First-principles data

When LaMgFe2O6 (P1) is calculated with r2SCAN+U, the formation energy is -2.36 eV/atom.

We ran SevenNet-l3i5 (machine-learned potential) on LaLiTe2 (R-3m, #166) and found that its formation energy is -1.39 eV/atom.

When Eu2AgInAs2H2 (P-4m2) is calculated with DFT-r2SCAN, the formation energy is -0.69 eV/atom.

When AlCuSrTe3 (P21/m, #11) is calculated with r2SCAN+rVV10, the formation energy is -0.85 eV/atom.

When InPt4Sn (Amm2, #38) is calculated with DFT-r2SCAN, the formation energy is -0.39 eV/atom.

When AlCuSr2Zn6 (R-3m, #166) is calculated with DFT-r2SCAN, the formation energy is -0.20 eV/atom.

We ran DFT-PBEsol on BeCo7Si3 (R3m, #160) and found that its formation energy is -0.45 eV/atom.

We ran DFT-r2SCAN on LaN3V (P1, #1) and found that its formation energy is -1.25 eV/atom.

When Ni2AuSn (Amm2) is calculated with DFT-r2SCAN, the formation energy is 0.02 eV/atom.

When Ru6Si5Ti (Cmmm, #65) is calculated with DFT-r2SCAN, the formation energy is -0.75 eV/atom.

When Al2Ga4Sr3 (P-6m2, #187) is calculated with DFT-r2SCAN, the formation energy is -0.49 eV/atom.

We ran r2SCAN+rVV10 on La4IrAsSe2 (P2/m) and found that its formation energy is -1.77 eV/atom.

When Br2Cl5Ge2Tl3 (I4/mmm, #139) is calculated with r2SCAN+rVV10, the formation energy is -0.98 eV/atom.

We ran r2SCAN+rVV10 on InSe3Y (P3m1, #156) and found that its formation energy is -1.40 eV/atom.

When Zr5Ge4 (P41212) is calculated with DFT-r2SCAN, the formation energy is -0.92 eV/atom.

We ran DFT-r2SCAN on Li2Se3U (C2/m, #12) (remark: doubtful: it includes the strain energy of another functional's geometry) and found that its formation energy is -1.49 eV/atom.